Computed values

We ran DFT-r2SCAN on orthorhombic Ag3Sn (-0.75% uniaxial strain along [010]) (remark: doubtful) and found that its density of states within about 0.2 eV of the Fermi energy is 0.252 states/eV per atom. We ran TASK on Pb2In2STe4 [R3m] (on the lattice of Pb2Bi2STe4) and found that its density of states within about 0.2 eV of the Fermi energy is 0.227 states/eV per atom. We ran DFT-PBEsol on Co2Fe5Pd3 [P2/m] and found that its density of states within about 0.2 eV of the Fermi energy is 0.802 states/eV per atom, its near-EF spin polarization is -60.98 % and its maximum local spin moment is 2.927 μ_B. We ran AM05 on Zn2Cu [P4/nmm] (on the lattice of Ag2Cu) and found that its density of states within about 0.2 eV of the Fermi energy is 0.306 states/eV per atom.